First-principles data

## MgIn2SnP4 (I-42m, tetragonal)
r2SCAN+rVV10 results
volume of the unit cell (16 atoms): 402.1 Å³

## InGeS3 (C2/m)
rev-vdW-DF2 results
cell volume V: 456.6 Å³
number of atoms in the cell: 20
volume per atom: 22.83 Å³

## BiSbSe3 (Cm)
PET-OMat-S+D3(BJ) (machine-learned potential) results
cell volume V (Z = 4): 542.6 Å³

## Li3Ga3N4 (R3m, rhombohedral)
HSE06 hybrid DFT results
unit cell volume (hexagonal axes): 601.2 Å³
number of atoms in the cell: 60